Task: estimate the r2SCAN+rVV10 result for a film of cubic TiN(100) on tetragonal Ba₂CaWO₆(110) (remark: this method failed a lab check: work of separation).
Answer: ideal work of separation (W_sep) 2.31 J/m^2

Q: What does r2SCAN+rVV10 give for a film of cubic LiCl(100) on orthorhombic Pb₃O₄(100)?
A: The ideal work of separation (W_sep) is 0.384 J/m^2, the shortest interfacial contact distance is 1.97 Å and the dipole-induced potential shift at the interface is 0.134 eV.

Q: What does r2SCAN+rVV10 give for Rh(111)/Hf-terminated SrHfO₃(010) (remark: this method failed a lab check: a work of adhesion's change between two substrates)?
A: The separation work is 1.66 J/m^2, the effective work of adhesion min(W_sep, 2γ_metal) is 1.66 J/m^2 and the wetting angle is 112 °.

Task: estimate the r2SCAN+rVV10 result for Pmmn Cu3Al(100) on P-3m1 Co2AlSi2(0001).
Answer: ideal work of separation (W_sep) 2.75 J/m^2, shortest interfacial contact distance 2.20 Å and Φ(film) − Φ(substrate) -0.16 eV